Computed values

* Hf5Te4 in I4/m, No. 87: PET-MAD-S 1.6 (machine-learned potential) volume of the conventional unit cell 435.0 Å³, number of formula units Z 2, volume per atom 24.17 Å³
* CoCu2Ti4 in R-3m: EAM (force field) (remark: doubtful: it relaxed to a cell whose proportions differ from the given one's by over 8%) volume of the conventional unit cell (hexagonal axes, 21 atoms) 320.1 Å³